Calculated properties

1. Ca$_2$Ti$_2$P$_2$H [I4/mmm, #139]: r²SCAN+rVV10 cell volume 236.2 Å³, number of atoms in the cell 14
2. Ni$_3$S$_2$ (nickel sulfide) [R32, #155]: PET-OMat-S (machine-learned potential) unit-cell volume (hexagonal axes) 200.3 Å³, number of atoms in the cell 15